Computed values

Compound; Space group; Method; Remark; Result
MoTaSr2O6; Fm-3m; r2SCAN+U and HSE06; has imaginary modes; "high-frequency dielectric constant 5.29; index of refraction (n) 2.30; birefringence δ 0.000; reflectivity below the band gap 0.155; electronic polarizability 18.7 Å³ per formula unit; highest polar longitudinal optical phonon frequency 771 1/cm"
orthorhombic perovskite thulium orthoferrite; -; r2SCAN+U and HSE06; -; "high-frequency dielectric constant 4.93; lattice contribution to the permittivity ε_latt 18.9; index of refraction (n) 2.22; birefringence δ 0.060; reflectivity below the band gap 0.144; electronic polarizability 7.42 Å³ per formula unit"
K2TcI6; P21/c; r2SCAN+rVV10 and HSE06; -; "high-frequency dielectric constant 4.74; lattice contribution to the permittivity ε_latt 2.46; index of refraction (n) 2.18; birefringence δ 0.005; reflectivity below the band gap 0.137; electronic polarizability 45.5 Å³ per formula unit"
PdAgF6; Cc; HSE06; -; "high-frequency dielectric constant 3.66; index of refraction (n) 1.91; birefringence δ 0.116; reflectivity below the band gap 0.098; electronic polarizability 11.8 Å³ per formula unit"